Computed values

Within r2SCAN+rVV10, YScAsTe (R3m) is found to have a 400–700 nm absorption cross section per volume of a sphere in water in the small-particle limit of 11 μm²/μm³ and a 700–1350 nm absorption cross section per volume of a sphere in water in the small-particle limit of 5.5 μm²/μm³.
Within r2SCAN, Sc4Mg3Zn (P4/mmm) is found to have a mean atomic volume of 22 Å³ per atom.
The (210) surface of epsilon-Ti2N (P42/mnm) was studied in PBEsol, where its specific surface energy equals 2.5 J/m².
Within HSE06, Se vacancy in Sc2Se2S (C2/m) (remark: further charges may be stable) is found to have a (2+/+) defect level above the top of the valence band of 1.48 eV, a (2+/+) defect level below the bottom of the conduction band of 0.05 eV, a (+/0) defect level above the top of the valence band of 1.52 eV and a donor ionization energy (+/0) of 0.01 eV.
GeH3Cl (Cmc21) (at 1 GPa) was studied in rev-vdW-DF2, where its mean atomic volume equals 14 Å³ per atom.
Within WC, KAg2AsCl6 (R-3) is found to have a calculated energy gap of 2.7 eV.
ScHf5Zn6 (Immm) was studied in r2SCAN, where its real permittivity ε′ at 633 nm equals 4.0 and its absorptive part ε2 of the complex permittivity for 633 nm light equals 25.
a Ru (0001) (P63/mmc)/TaC (100) (Fm-3m) junction was studied in r2SCAN+rVV10, where its interfacial work of separation equals 3.41 J/m², its minimum atom–atom distance between film and substrate equals 2.04 angstrom and its contact potential across the interface equals 1.64 eV.
Within r2SCAN, Ru5Ir (P-62m) is found to have a mean atomic volume of 14 Å³ per atom.
Rb3Tb2HoTe6 (C2/m) was studied in r2SCAN+rVV10, where its electron effective mass m* equals 0.48 mₑ.
Within r2SCAN, BeZnSn2As4 (I-4) is found to have a mean atomic volume of 24 Å³ per atom.
Within r2SCAN+U+rVV10, TlCaVCl6 (P312) is found to have an occupied Cl 3p band centre relative to the VBM of -2.44 eV.